DFT results

Compound, Symmetry, Method, Volume of the unit cell [Å³], Number of formula units Z
trigonal Pb2SSe2Zn, P-3m1, HSE06, 147.9, 1